Calculated properties

Q: What does r2SCAN+U give for monoclinic Co2La3NbO9 (P21/c)?
A: The maximum on-site magnetic moment is 2.57 μ_B, the magnetization is 0.00 T and the energy gain of the FM state over the most stable alternative spin configuration is -44 meV per magnetic atom.

Task: estimate the r2SCAN meta-GGA result for the (0001) surface of Au4Zn (R-3m) (11.4 Å film).
Answer: DOS near EF (about ±0.2 eV) 0.257 states/eV per atom